DFT results

Mg14MnVO16 [P4/mmm] was studied in r2SCAN+U, where its net moment equals 0.00 μB/atom. Within r²SCAN, K3Ag5F16 [P422] is found to have a net moment of 0.00 μB/atom.